Q: What does hybrid DFT (HSE06) give for a Mg-on-In substitution in ordered InAs0.75P0.25 in P-43m?
A: The (0/-1) defect level above the top of the valence band is 0.03 eV and the (0/-1) defect level below the bottom of the conduction band is 0.62 eV.

Task: estimate the hybrid DFT (HSE06) result for a Sn-on-Zr substitution in a-ZrO2 (averaged over sites) (remark: this method failed its lab check; a learned potential made the glass; the carrier often lies away from the defect).
Answer: (+1/0) defect level above the top of the valence band 0.85 eV and (+1/0) defect level below the bottom of the conduction band 4.36 eV

Task: estimate the hybrid DFT (HSE06) result for a Ge-on-Mg antisite defect in Ag2MgGeS4 in I-4 (remark: further charges may be stable).
Answer: (+2/0) defect level above the top of the valence band 1.12 eV and (+2/0) defect level below the bottom of the conduction band 1.30 eV

Q: What does r²SCAN+rVV10 with HSE06 band edges give for a Sb-on-Te substitution in sulvanite Cu3NbTe4 in P-43m?
A: The (0/-1) defect level above the top of the valence band is 0.24 eV and the (0/-1) defect level below the bottom of the conduction band is 1.28 eV.

Task: estimate the hybrid DFT (HSE06) result for Na on Pb's site in NaPbB5O9 in P21/c (remark: further charges may be stable).
Answer: (0/-1) defect level above the top of the valence band 0.83 eV and (0/-1) defect level below the bottom of the conduction band 5.12 eV

Task: estimate the hybrid DFT (HSE06) result for a Sr monovacancy in Ba2SrTeO6 in R-3.
Answer: (+1/-2) defect level above the top of the valence band 1.24 eV and (+1/-2) defect level below the bottom of the conduction band 4.04 eV

Task: estimate the DD-RSH-CAM result for a native O interstitial in wollastonite-2M (monocalcium silicate).
Answer: (+2/+1) defect level above the top of the valence band 1.91 eV, (+2/+1) defect level below the bottom of the conduction band 7.21 eV, (+1/0) defect level above the top of the valence band 3.03 eV, (+1/0) defect level below the bottom of the conduction band 6.09 eV, (0/-1) defect level above the top of the valence band 4.92 eV and (0/-1) defect level below the bottom of the conduction band 4.20 eV

Q: What does hybrid DFT (HSE06) give for a Cr-on-In substitution in ordered In0.5Al0.5Sb in P-4m2?
A: The (0/-1) defect level above the top of the valence band is 0.41 eV, the (0/-1) defect level below the bottom of the conduction band is 0.85 eV, the (-1/-2) defect level above the top of the valence band is 1.25 eV and the (-1/-2) defect level below the bottom of the conduction band is 0.01 eV.

Task: estimate the r²SCAN with HSE06 band edges result for interstitial F in BaInGaF6 in P3m1.
Answer: (+1/-1) defect level above the top of the valence band 2.03 eV and (+1/-1) defect level below the bottom of the conduction band 2.79 eV

Q: What does hybrid DFT (HSE06) give for interstitial Ru in wurtzite GaN in P63mc (remark: further charges may be stable)?
A: The (+3/+2) defect level above the top of the valence band is 0.03 eV, the (+3/+2) defect level below the bottom of the conduction band is 3.17 eV, the (+2/0) defect level above the top of the valence band is 2.63 eV and the (+2/0) defect level below the bottom of the conduction band is 0.56 eV.

Q: What does hybrid DFT (HSE06) give for a Si vacancy in elemental silicon-I?
A: The (+2/+1) defect level above the top of the valence band is 0.09 eV, the (+2/+1) defect level below the bottom of the conduction band is 1.05 eV, the (+1/0) defect level above the top of the valence band is 0.15 eV, the (+1/0) defect level below the bottom of the conduction band is 1.00 eV, the (0/-1) defect level above the top of the valence band is 0.71 eV and the (0/-1) defect level below the bottom of the conduction band is 0.43 eV.

Q: What does PBE0 give for a Zr-on-In substitution complexed with a Zn-on-In substitution in cubic diindium trioxide?
A: The (+2/+1) defect level above the top of the valence band is 0.55 eV and the (+1/0) defect level above the top of the valence band is 0.89 eV.

Task: estimate the r²SCAN with HSE06 band edges result for Cl on O's site in epsilon-Bi2O3 in Pccn (site 8e at 0.13 0.06 0.83).
Answer: (+1/0) defect level above the top of the valence band 2.45 eV and (+1/0) defect level below the bottom of the conduction band 0.82 eV

Task: estimate the hybrid DFT (HSE06) result for an Y-on-Ca substitution in Ca4NiO6 in R-3c (18e Wyckoff site, (x, y, z) = (0.37, 0, 0.25)) (remark: further charges may be stable).
Answer: (+1/0) defect level above the top of the valence band 1.63 eV and (+1/0) defect level below the bottom of the conduction band 1.41 eV

Task: estimate the r²SCAN+rVV10 with HSE06 band edges result for a Ca monovacancy in Ca2MgAs2 in Cmc2_1 (Wyckoff position 4a (0, 0.03, 0)) (remark: further charges may be stable).
Answer: (+2/-1) defect level above the top of the valence band 0.10 eV, (+2/-1) defect level below the bottom of the conduction band 1.79 eV, (-1/-2) defect level above the top of the valence band 0.16 eV and (-1/-2) defect level below the bottom of the conduction band 1.74 eV

Q: What does hybrid DFT (HSE06) give for a Mg monovacancy in dimagnesium silicide in Fm-3m?
A: The (0/-1) defect level above the top of the valence band is 0.03 eV, the (0/-1) defect level below the bottom of the conduction band is 0.54 eV, the (-1/-2) defect level above the top of the valence band is 0.10 eV and the (-1/-2) defect level below the bottom of the conduction band is 0.46 eV.

Q: What does hybrid DFT (HSE06) give for a W-on-Ta substitution in Sr2CoTaO6 in Fm-3m (remark: further charges may be stable)?
A: The (+1/0) defect level above the top of the valence band is 2.68 eV and the (+1/0) defect level below the bottom of the conduction band is 1.30 eV.

Task: estimate the r²SCAN+rVV10 with HSE06 band edges result for a Sn-on-Bi substitution in BiScS3 in P2_1/m.
Answer: (+1/0) defect level above the top of the valence band 0.83 eV, (+1/0) defect level below the bottom of the conduction band 0.98 eV, (0/-1) defect level above the top of the valence band 0.87 eV and (0/-1) defect level below the bottom of the conduction band 0.95 eV

Q: What does r²SCAN+rVV10 with HSE06 band edges give for a Cd monovacancy in ordered Cd0.5Zn0.5Se in R3m (remark: further charges may be stable)?
A: The (-1/-2) defect level above the top of the valence band is 0.91 eV and the (-1/-2) defect level below the bottom of the conduction band is 0.81 eV.

Task: estimate the DFT (r2SCAN) result for a Ti-on-Hf substitution complexed with a S-on-O substitution in monoclinic hafnium(IV) oxide (remark: S_O–Ti_Hf(+6) may not be converged; the host may rearrange around S_O–Ti_Hf(+6)).
Answer: (+6/+4) defect level above the top of the valence band 0.05 eV

Q: What does r²SCAN+rVV10 with HSE06 band edges give for an Ag monovacancy in ordered AgAlTe1.5Se0.5 in C2?
A: The (0/-1) defect level above the top of the valence band is 0.06 eV and the (0/-1) defect level below the bottom of the conduction band is 2.00 eV.

Task: estimate the hybrid DFT (HSE06) result for a native Ti interstitial in barium pentatitanate in P2_1/c.
Answer: (+4/+3) defect level above the top of the valence band 3.25 eV, (+4/+3) defect level below the bottom of the conduction band 1.11 eV, (+1/0) defect level above the top of the valence band 4.17 eV and (+1/0) defect level below the bottom of the conduction band 0.19 eV

Q: What does DFT (r2SCAN) give for a S-on-N substitution complexed with a C-on-N substitution in w-aluminium nitride?
A: The (+2/+1) defect level above the top of the valence band is -0.22 eV and the (+1/0) defect level above the top of the valence band is 0.87 eV.

Task: estimate the hybrid DFT (HSE06) result for a Ta-on-W substitution in W2O3(PO4)2 in Pnma (Wyck. 4c, x/a = 0.2, y/b = 0.25, z/c = 0.6).
Answer: (+2/+1) defect level above the top of the valence band 1.08 eV, (+2/+1) defect level below the bottom of the conduction band 2.88 eV, (+1/0) defect level above the top of the valence band 1.37 eV, (+1/0) defect level below the bottom of the conduction band 2.58 eV, (0/-1) defect level above the top of the valence band 1.73 eV and (0/-1) defect level below the bottom of the conduction band 2.23 eV

Q: What does hybrid DFT (HSE06) give for a C-on-O substitution in silicon diphosphate in P6_3/m (12i site at (0.06, 0.33, 0.09))?
A: The (+2/+1) defect level above the top of the valence band is 1.95 eV, the (+2/+1) defect level below the bottom of the conduction band is 6.24 eV, the (-1/-2) defect level above the top of the valence band is 4.25 eV and the (-1/-2) defect level below the bottom of the conduction band is 3.93 eV.

Q: What does hybrid DFT (HSE06) give for N on S's site in Rb6InP3S14 in C2/c (site 8f at 0.13 0.39 0.24)?
A: The (+1/0) defect level above the top of the valence band is 0.47 eV, the (+1/0) defect level below the bottom of the conduction band is 2.59 eV, the (0/-1) defect level above the top of the valence band is 1.55 eV and the (0/-1) defect level below the bottom of the conduction band is 1.51 eV.

Task: estimate the hybrid DFT (HSE06) result for a Te-on-Hg antisite defect in ordered Hg0.5Cd0.5Te in Pmn2_1.
Answer: (+2/+1) defect level above the top of the valence band 0.08 eV, (+2/+1) defect level below the bottom of the conduction band 0.64 eV, (+1/0) defect level above the top of the valence band 0.17 eV and (+1/0) defect level below the bottom of the conduction band 0.55 eV

Task: estimate the r²SCAN+rVV10 with HSE06 band edges result for a Mg-on-La substitution in La4N2Se3 in C2/c (on the 8f position with (x, y, z) = (0.16, 0.42, 0.57)).
Answer: (+3/+2) defect level above the top of the valence band 0.61 eV and (+3/+2) defect level below the bottom of the conduction band 1.78 eV

Task: estimate the r²SCAN+rVV10 with HSE06 band edges result for a F-on-S substitution in RbYS2 in R-3m.
Answer: (+1/0) defect level above the top of the valence band 3.20 eV and (+1/0) defect level below the bottom of the conduction band 0.07 eV

Q: What does hybrid DFT (HSE06) give for a Ti monovacancy in Pb2Ti3O8 in C2/m (Wyckoff position 4h (0, 0.26, 0.5))?
A: The (+2/+1) defect level above the top of the valence band is 0.16 eV, the (+2/+1) defect level below the bottom of the conduction band is 2.65 eV, the (-2/-4) defect level above the top of the valence band is 0.56 eV and the (-2/-4) defect level below the bottom of the conduction band is 2.26 eV.

Task: estimate the r²SCAN with HSE06 band edges result for a Ti-on-Nb substitution in barium zinc niobium oxide in P-3m1.
Answer: (+1/-1) defect level above the top of the valence band 1.04 eV and (+1/-1) defect level below the bottom of the conduction band 3.31 eV

Q: What does r²SCAN with HSE06 band edges give for H at an interstitial site in γ-YPS?
A: The (+1/-1) defect level above the top of the valence band is 4.23 eV and the (+1/-1) defect level below the bottom of the conduction band is 2.50 eV.